DFT results

γ-Si3N4 in Fd-3m, No. 227, Cr-for-Si substitution, site 8a at 0.12 0.12 0.12, in the growth that favours it most by r2SCAN with HSE06 band edges => formation energy at the VBM for charge state +2 -0.17 eV, formation energy at the VBM for charge state +1 0.93 eV, formation energy at the VBM for charge state 0 2.18 eV, formation energy at the VBM for charge state -1 5.53 eV, formation energy at the VBM for charge state -2 9.96 eV, formation energy at the VBM for charge state -3 15.32 eV